Simulation summary

Compound	Space group	Method	ΔHf [eV per atom]
eta-W₃Co₃N	-	r²SCAN	-0.1
LaRhPt2	R-3m	r²SCAN	-0.9